Computed values

C$_{2}$H$_{3}$N$_{3}$O$_{4}$SZn [P-1, #2] was studied in r2SCAN+rVV10, where its mean Bader basin volume (Zn) equals 9.7 Å³, its mean Bader basin volume (C) equals 8.3 Å³, its mean Bader basin volume (O) equals 15.8 Å³, its mean Bader basin volume (N) equals 12.8 Å³, its mean Bader basin volume (H) equals 4.1 Å³ and its mean Bader basin volume (S) equals 3.5 Å³.

Within DFT (r2SCAN), MgNiPt$_{2}$ [Cmmm, #65] is found to have a mean Bader basin volume (Mg) of 4.8 Å³, a mean Bader basin volume (Ni) of 11.0 Å³ and a mean Bader basin volume (Pt) of 20.3 Å³.